{"formula": "LiRh6Si4", "sg": "P-6m2, #187", "xc": "r²SCAN", "ρ [g/cc]": 7.96, "cohesive energy [eV per atom]": 5.62, "Fermi-level density of states [per eV per atom]": 0.376}
{"formula": "La2CdPtO6", "sg": "P2_1/c, #14", "xc": "r2SCAN+rVV10", "ρ [g/cc]": 8.35, "energy relative to competing phases [meV atom⁻¹]": -30, "cohesive energy [eV per atom]": 5.73}